Computed values

tetragonal strontium bismuth iodide (Sr2BiI) (I41/amd, tetragonal) was studied in r2SCAN+rVV10, where its cell volume equals 632.5 Å³ and its number of formula units Z equals 4. Within r²SCAN, Y3PdPtAgIn3 (P-6) is found to have a unit cell volume (9 atoms) of 199.0 Å³. Within rev-vdW-DF2, monoclinic ZrTi2SeS5 (Cm, monoclinic) is found to have a unit-cell volume (Z = 2) of 369.3 Å³ and a volume per atom of 20.52 Å³. Within PBE, tetragonal calcium lead tin oxide (CaPbSn2O6) (I-42m, tetragonal) is found to have a volume of the unit cell (20 atoms) of 269.8 Å³. Within LDA, GaSiGe2 (P-1) is found to have a unit cell volume of 136.7 Å³ and a number of atoms in the cell of 8. Within r2SCAN+rVV10, tetragonal sodium bismuth selenide (NaBiSe2) (I41/amd, tetragonal) is found to have a volume of the conventional unit cell of 414.4 Å³ and a number of atoms in the cell of 16. rhombohedral vanadium indium carbide (V5InC4) (R-3m, rhombohedral) was studied in r²SCAN, where its unit cell volume (hexagonal axes, Z = 3) equals 319.5 Å³ and its volume per atom equals 10.65 Å³. Within MACE-MPA-0 (machine-learned potential), tetragonal potassium strontium niobium oxide (KSrNb2O6) (P4/mmm, tetragonal) is found to have a cell volume (Z = 1) of 134.8 Å³. Within r²SCAN, CaMg7B2 (P3m1) is found to have a unit cell volume (10 atoms) of 196.6 Å³. tetragonal nickel iridium oxide (NiIrO4) (P-421m, tetragonal) was studied in r2SCAN+U, where its unit-cell volume equals 121.4 Å³, its number of atoms in the cell equals 12 and its volume per atom equals 10.12 Å³. Heusler TaRu2Al was studied in PBEsol, where its unit cell volume (16 atoms) equals 229.6 Å³. Within PBEsol, NiAs-type IrSn is found to have a cell volume (Z = 2) of 76.82 Å³. Within r²SCAN, monoclinic ordered Hf2Al0.5Ga0.5N (P2/m, monoclinic) is found to have a cell volume V (8 atoms) of 123.6 Å³. Within r²SCAN, celestine (SrSO4) (Pnma) is found to have a volume of the conventional unit cell of 308.2 Å³, a number of formula units Z of 4 and a volume per atom of 12.84 Å³. cubic Mo (molybdenum) (Im-3m, cubic) was studied in PBE, where its cell volume V (2 atoms) equals 31.82 Å³. Hf3TiC2S2 (P-3m1) was studied in r²SCAN, where its volume of the conventional unit cell equals 227.7 Å³, its number of formula units Z equals 2 and its volume per atom equals 14.23 Å³. cubic palladium germanide (Pd7Ge) (Fm-3m, cubic) was studied in optPBE-vdW, where its volume of the unit cell equals 493.7 Å³ and its number of atoms in the cell equals 32. orthorhombic scandium zinc antimonide (Sc5Zn2Sb) (Cmcm, orthorhombic) was studied in r²SCAN, where its unit cell volume equals 691.2 Å³ and its number of formula units Z equals 4. B2 AuZn (Pm-3m) was studied in r²SCAN, where its cell volume V equals 31.22 Å³, its number of atoms in the cell equals 2 and its volume per atom equals 15.61 Å³. Within PBEsol, monoclinic strontium manganese lead telluride (Sr2MnPbTe4) (P2/m, monoclinic) is found to have a volume of the conventional unit cell of 258.3 Å³, a number of formula units Z of 1 and a volume per atom of 32.29 Å³. Within PBE, orthorhombic ZrTiN2Cl2 (Pmm2, orthorhombic) is found to have a cell volume of 125.5 Å³, a number of formula units Z of 1 and a volume per atom of 20.92 Å³. rhombohedral zinc mercury telluride (ZnHg3Te4) (R3m, rhombohedral) was studied in LDA, where its unit cell volume (hexagonal axes) equals 774.3 Å³ and its number of formula units Z equals 3. cubic intermetallic MgAg (Pm-3m, cubic) was studied in vdW-DF-cx, where its cell volume equals 35.98 Å³, its number of atoms in the cell equals 2 and its volume per atom equals 17.99 Å³. Within MS-B86bl, rhombohedral calcium tantalum oxide (Ca3Ta2O8) (R-3m, rhombohedral) is found to have a conventional cell volume (hexagonal axes) of 588.0 Å³, a number of formula units Z of 3 and a volume per atom of 15.08 Å³. Within rev-vdW-DF2, hexagonal Ti3SiC2 (titanium silicon carbide) (P63/mmc, hexagonal) is found to have a conventional cell volume of 143.4 Å³ and a number of formula units Z of 2. Within PBE, monoclinic lutetium scandium tantalum oxide (LuScTa2O8) (Cm, monoclinic) is found to have a unit cell volume (Z = 2) of 350.3 Å³ and a volume per atom of 14.60 Å³. Within r²SCAN, Mg3Rh2Cd3 (P-62m) is found to have a unit cell volume (8 atoms) of 145.1 Å³. Within r²SCAN, CoVO3 (Cmcm) is found to have a volume of the unit cell of 277.3 Å³ and a number of formula units Z of 4. tetragonal lithium manganese germanide (Li3Mn3Ge2) (P-4m2, tetragonal) was studied in r²SCAN, where its unit cell volume (8 atoms) equals 114.6 Å³ and its volume per atom equals 14.33 Å³. Within MACE-MPA-0 (machine-learned potential), monoclinic La2AgP2O (C2/m, monoclinic) is found to have a unit cell volume of 507.8 Å³ and a number of formula units Z of 4. Within HSE06+D3, triclinic Cu2C4N2H4IBr (P1, triclinic) is found to have a unit cell volume of 207.8 Å³ and a number of formula units Z of 1. Within rev-vdW-DF2, trigonal zirconium platinum sulfide (Zr2PtS6) (P-3m1, trigonal) is found to have a cell volume V of 189.4 Å³ and a number of atoms in the cell of 9.